When La₃Pb₄ (Immm, No. 71) is calculated with HSE, the conventional cell volume is 474.5 Å³, the number of formula units Z is 2 and the volume per atom is 33.89 Å³.
We ran r²SCAN on TcTi₂W (Fm3̄m, No. 225) and found that its volume of the unit cell is 244.5 Å³ and its number of atoms in the cell is 16.
We ran r²SCAN on Re₃TaZr₂ (R3̄m, No. 166) and found that its unit-cell volume (hexagonal axes, Z = 3) is 324.7 Å³ and its volume per atom is 18.04 Å³.
When C15 Ir₂Y (Fd3̄m, No. 227) is calculated with r²SCAN, the unit cell volume is 429.4 Å³, the number of atoms in the cell is 24 and the volume per atom is 17.89 Å³.